DFT results

PBEsol predicts that Ge$_2$Si$_2$TaTi (#22) has a unit cell volume (Z = 4) of 356.5 Å³. r²SCAN+rVV10 gives InN (#216) a unit cell volume of 123.8 Å³, a number of formula units Z of 4 and a volume per atom of 15.48 Å³. PBE predicts that FeNi$_3$ (#139) has a unit cell volume of 88.91 Å³ and a number of atoms in the cell of 8. r2SCAN gives Co$_3$Ga$_2$Mn (#65) a unit cell volume of 141.2 Å³ and a number of formula units Z of 2. r2SCAN gives Al$_2$Mg$_6$O$_9$ (#162) a unit cell volume of 157.1 Å³, a number of formula units Z of 1 and a volume per atom of 9.240 Å³. HSE06 gives Cd2ZnS2Te (P3m1) a unit cell volume of 159.7 Å³ and a number of atoms in the cell of 6. LAK predicts that AgInSe$_2$ (#84) has a unit cell volume (8 atoms) of 284.4 Å³. HSE06 predicts that Al$_4$As$_3$In$_2$N$_3$ (#156) has a unit cell volume of 212.5 Å³ and a number of atoms in the cell of 12.